compound	symmetry	method	cell volume [Å³]	number of atoms in the cell
Ga4GeO4	#82	SCAN+rVV10	279.0	18